DFT results

At the r²SCAN level, Sc₂Fe₃Al (P6₃/mmc, No. 194) shows a conventional cell volume of 183.4 Å³, a number of formula units Z of 2 and a volume per atom of 15.28 Å³.
According to PBEsol, BaPbCoGe₂ (I4mm, No. 107) has a conventional cell volume (10 atoms) of 218.1 Å³.
At the vdW-DF-cx level, inverse perovskite Ca₃NTl shows a conventional cell volume (Z = 1) of 116.6 Å³.
According to PBEsol, ZnGa₂Te₄ (P4̄2m, No. 111) has a conventional cell volume of 206.1 Å³, a number of formula units Z of 1 and a volume per atom of 29.44 Å³.
At the r²SCAN level, InSBr (P21/c) shows a conventional cell volume (Z = 4) of 343.6 Å³ and a volume per atom of 28.63 Å³.
At the PBEsol level, CuPtSb (F4̄3m, No. 216) shows a conventional cell volume of 222.9 Å³ and a number of atoms in the cell of 12.
At the r2SCAN+rVV10 level, TaC (P6₃/mmc, No. 194) shows a conventional cell volume (24 atoms) of 265.0 Å³.
According to SevenNet-l3i5 (machine-learned potential), La₄C₃ (I4̄3d, No. 220) has a conventional cell volume of 579.7 Å³, a number of atoms in the cell of 28 and a volume per atom of 20.70 Å³.
At the r2SCAN+rVV10 level, CuSbF₆ (R3̄, No. 148) shows a conventional cell volume (hexagonal axes) of 321.8 Å³ and a number of atoms in the cell of 24.
At the BLYP level, HfZrO4 (I41/a) shows a conventional cell volume (24 atoms) of 286.5 Å³.
At the r2SCAN+rVV10 level, C₁₂H₁₈BrN₄O₃Re (P1̄, No. 2) shows a conventional cell volume of 767.5 Å³ and a number of atoms in the cell of 78.
At the PET-MAD-S 1.6 (machine-learned potential) level, V₄AlGa (Cmmm, No. 65) shows a conventional cell volume of 166.5 Å³ and a number of formula units Z of 2.
According to PBE, NbSiC₂ (P3m1, No. 156) has a conventional cell volume (Z = 4) of 198.0 Å³.
At the PBEsol level, HfCrP (Pnma, No. 62) shows a conventional cell volume of 168.3 Å³ and a number of formula units Z of 4.
At the PBE level, Os₂GaP (P2₁, No. 4) shows a conventional cell volume of 115.8 Å³ and a number of atoms in the cell of 8.
According to r²SCAN, Sr₂Ag₂Al (Fdd2, No. 43) has a conventional cell volume of 1098 Å³ and a number of atoms in the cell of 40.
At the PET-MAD-S 1.6 (machine-learned potential) level, W₅Mo₃ (P4̄m2, No. 115) shows a conventional cell volume of 128.5 Å³, a number of atoms in the cell of 8 and a volume per atom of 16.06 Å³.
According to MACE-MPA-0+D3(BJ) (machine-learned potential), BaSe₂ (C2/c, No. 15) has a conventional cell volume of 392.0 Å³ and a number of formula units Z of 4.
At the r2SCAN+rVV10 level, Cs₂HgCdBr₆ (P2₁/c, No. 14) shows a conventional cell volume (20 atoms) of 676.2 Å³ and a volume per atom of 33.81 Å³.
According to r2SCAN+rVV10, PbNdO (P4/nmm) has a conventional cell volume (Z = 2) of 136.3 Å³.
At the SevenNet-l3i5 (machine-learned potential) level, Ga₅PAs₃Sb (R3m, No. 160) shows a conventional cell volume (hexagonal axes) of 725.7 Å³, a number of formula units Z of 3 and a volume per atom of 24.19 Å³.
According to PBE, ZnS (R3m, No. 160) has a conventional cell volume (hexagonal axes) of 486.2 Å³ and a number of formula units Z of 12.
According to r2SCAN+rVV10, TiOF (P4/mmm, No. 123) has a conventional cell volume (Z = 1) of 31.86 Å³.
At the r²SCAN level, GaAl2N3 (P3m1) shows a conventional cell volume (Z = 1) of 65.36 Å³.